DFT results

Compound, Space group, System, Functional, Result, experiment
ZnMnCr, "Imm2, no. 44", -, DFT (r2SCAN), chromium electric field gradient (V_zz) -1.53 ×10²¹ V/m²; asymmetry parameter of the electric field gradient at Cr 0.11; unsigned quadrupole coupling constant (QCC) of Cr 5.55 MHz; maximum chromium nuclear quadrupole resonance (NQR) frequency 2.78 MHz; manganese electric field gradient (V_zz) -1.36 ×10²¹ V/m²; asymmetry parameter of the electric field gradient at Mn 0.61, -
TaSc₂CuN₄, "P2₁/c, no. 14", -, DFT (r2SCAN), net magnetic moment μ 0.00 Bohr magnetons per atom, -
Fe₁₀ScSi₂, "Immm, no. 71", -, DFT (r2SCAN), plasma energy 3.53 eV; RMS Fermi velocity 3.32 ×10⁵ m/s; ρ_0 × λ 14.9 ×10⁻¹⁶ Ω m²; minimum plasma frequency 3.19 eV; maximum Drude plasma frequency 3.70 eV; electrical resistivity times electron mean free path (ρ·λ) for transport along the best axis 13.6 ×10⁻¹⁶ Ω m², -
rock-salt RbF, Fm-3m, -, rVV10, calculated minimum direct energy gap 5.42 eV, "band gap 10.3 eV (rock salt, mostly low-temperature values)"
K3Sm3HfS8, R-3m, -, r2SCAN+rVV10, Hf–S nearest-neighbor distance 2.59 Å; Sm–S nearest-neighbor distance 2.78 Å; K–S nearest-neighbor distance 3.16 Å, -
Hf3ZrSi4, Pm, -, DFT (r2SCAN), volume 17.1 Å³ per atom, -
NbCs₂F₇, "C2/c, no. 15", -, DFT (r2SCAN), average atomic basin volume of cesium from Bader analysis 35.8 Å^3; average atomic basin volume of niobium from Bader analysis 8.4 Å^3; average atomic basin volume of fluorine from Bader analysis 15.3 Å^3, -
NbTi₃, "P6₃/mmc, no. 194", -, DFT (r2SCAN), net magnetic moment μ 0.00 Bohr magnetons per atom, -
Al₆PtCoNb₄, "P3̄m1, no. 164", -1.6% biaxial strain in the (0001) plane, MACE-MPA-0 (machine-learned potential), volume 15.2 Å³ per atom, -
Ti3NiRh2Ga3, P-62m, -, DFT (r2SCAN), "mean ε2 over 800–2500 nm (interband only, no Drude term) 36", -
Ni₂CuTeO₆, "P1, no. 1", at 600 K, r2SCAN+U, force from third-order IFCs as % of that from second-order IFCs at classical thermal displacements 21; percentage contribution of four-phonon processes to the scattering of heat-carrying phonons 11; Wigner coherence term as a percentage of total κ_L 11, -
C₈H₆N₂O₅W, "P1̄, no. 2", -, r2SCAN+rVV10, electron effective mass m* 1.90 mₑ, -